When VBr<sub>2</sub> (vanadium(II) bromide) (No. 34) is calculated with r²SCAN+rVV10, the total magnetic moment is 0.00 μB per formula unit.
We ran r²SCAN+rVV10 on double perovskite Ca<sub>2</sub>ScSbO<sub>6</sub> and found that its total spin moment is 0.00 μB/formula unit.
When As2 Na2 Pt1 (No. 14) is calculated with r2SCAN, the total magnetic moment is 0.00 μB/formula unit.
We ran PBEsol on Fe1 Li2 O3 (No. 12) (remark: other calculations of this phase find no net moment) and found that its magnetic moment is 2.00 μB per formula unit.
We ran r2SCAN on TlCrO3 (Pnma) and found that its magnetic moment is 0.00 μB per formula unit.
We ran r2SCAN on I1 Ir1 S1 (No. 216) and found that its net magnetic moment per f.u. is 0.00 μB.
When Li1 Te2 V1 (No. 12) is calculated with r²SCAN+rVV10, the net magnetic moment is 2.05 μB per formula unit.
When Rb1 Sb1 Se1 Te1 (No. 1) is calculated with r²SCAN+rVV10, the total magnetic moment is 0.00 μB per formula unit.
We ran r²SCAN+rVV10 on Co2 Fe1 N1 Ni1 (No. 123) and found that its net magnetic moment is 6.64 μB/formula unit.
When W9TeO30 (Pmma) is calculated with HSE06, the total spin moment per formula unit is 0.00 μB.
When Ba2 Cu1 O4 Sc1 (No. 123) is calculated with r2SCAN, the total spin moment is 0.00 μB per formula unit.
When ZnSi2N2 (Cmc21) is calculated with r2SCAN, the magnetic moment per formula unit is 0.00 μB.
We ran r²SCAN+rVV10 on Al1 C5 N5 Os1 (No. 44) and found that its magnetic moment is 0.00 μB per formula unit.
When Ba1 Hf1 Ni2 O6 (No. 1) is calculated with r²SCAN+U (remark: the magnetic order is undecided), the total magnetic moment is 0.5 μB per formula unit.
We ran r²SCAN+rVV10 on Se7 Sn2 Sr3 (No. 14) and found that its net moment per formula unit is 0.00 μB.
When Au1 In1 Mn3 O8 (No. 8) is calculated with vdW-DF-cx (remark: another spin order may be lower), the magnetic moment per formula unit is 8.78 μB.
We ran HSE06 on Mo2 Na1 O4 (No. 2) and found that its net moment is 0.00 μB/formula unit.
When GaAl4Sb5O20 (Cmmm) is calculated with r2SCAN, the total magnetic moment per formula unit is 0.00 μB.
We ran r²SCAN+rVV10 on Bi1 In3 Te6 (No. 2) and found that its total magnetic moment is 0.00 μB/formula unit.
We ran r2SCAN on Mg3TeO6 (R3) and found that its total spin moment per formula unit is 0.00 μB.
When LaCu2F6 (C2/m) is calculated with r2SCAN, the net magnetic moment per f.u. is 1.00 μB.
When ZrTiPbO2 (Cmcm) is calculated with optB88-vdW (remark: another spin order may be lower), the total spin moment per formula unit is 0.81 μB.
We ran r2SCAN on Sr2YF7 (R-3) and found that its total magnetic moment per formula unit is 0.00 μB.
When Be7 N6 Si1 (No. 31) is calculated with r2SCAN, the total spin moment is 0.00 μB/formula unit.
We ran r2SCAN on RhSn (P-62m) and found that its total magnetic moment is 0.00 μB per formula unit.
We ran PBEsol on Ti4CuAu3 (P4mm) and found that its total magnetic moment per formula unit is 0.00 μB.
We ran r²SCAN+rVV10 on Li2MgZrO4 (I-4m2) and found that its magnetic moment per formula unit is 0.00 μB.
We ran PBEsol on Au4 Cr1 (No. 12) and found that its total spin moment is 0.00 μB per formula unit.
When Al1 Ba3 Br1 Te4 (No. 140) is calculated with r²SCAN+rVV10, the net magnetic moment per f.u. is 0.00 μB.
We ran r²SCAN+U on Cl1 Fe1 K1 La1 O3 (No. 129) and found that its total spin moment per formula unit is 0.00 μB.
When Ni3 Zr2 (No. 63) is calculated with r2SCAN, the magnetic moment is 0.00 μB/formula unit.
When As4 Ba8 Si1 Te4 (No. 216) is calculated with r²SCAN+rVV10, the total magnetic moment is 0.00 μB/formula unit.